Calculated properties

hybrid DFT (HSE06) gives Ag$_6$LuO$_8$Cl [Fm$\bar{3}$m] a computed bandgap of 0.00 eV.
hybrid DFT (HSE06) gives MoWNbC$_3$ [Amm2] a computed bandgap of 0.00 eV.
TASK gives Zn$_3$BeO$_4$ [I$\bar{4}$2m] (at p = 7.5 GPa) a computed bandgap of 3.06 eV.
hybrid DFT (HSE06) gives Sb$_2$TeS$_2$ [R3m] a computed bandgap of 1.05 eV.
HISS predicts that PtRh$_6$Co [P4/mmm] has a computed bandgap of 0.00 eV.
PBE0 predicts that YSiNO$_2$ [Imma] has a computed bandgap of 4.53 eV.
HSE06+D3 gives CO$_2$ [Pbcn] (at p = 1.5 GPa) a computed bandgap of 8.45 eV.
hybrid DFT (HSE06) gives Cr$_2$Ca$_3$O$_8$ [C2] a computed bandgap of 2.30 eV.
hybrid DFT (HSE06) predicts that Lu$_2$GeO$_5$ [C2/c] has a computed bandgap of 5.55 eV.
DFT-PBEsol predicts that In$_3$PtLa [I4mm] (+2% (001) biaxial strain) has a computed bandgap of 0.00 eV.
hybrid DFT (HSE06) gives Rh$_6$Ru$_3$Ni$_2$ [P$\bar{1}$] a computed bandgap of 0.00 eV.
HSEsol gives ordered Mg$_{0.4}$Hg$_{0.2}$Zn$_{0.4}$S [I$\bar{4}$m2] a computed bandgap of 2.45 eV.